Calculated properties

crystal & space group & case & theory & result \\
\hline
PdNiSb (110) & F$\bar{4}$3m & 6.2 Å film & PBEsol+DMFT & electronic specific heat coefficient 9.159 mJ/(mol K²) \\
K$_{2}$SO$_{3}$ & P$\bar{3}$m1 & - & DFT (r2SCAN) & Cv (T = 50 K) 45.0 J/(mol K); Cv (T = 100 K) 78.6 J/(mol K); Cv (T = 200 K) 103.2 J/(mol K); Cv (T = 298 K) 117.0 J/(mol K); Cv (T = 600 K) 137.4 J/(mol K); Cv (T = 1000 K) 144.6 J/(mol K) \\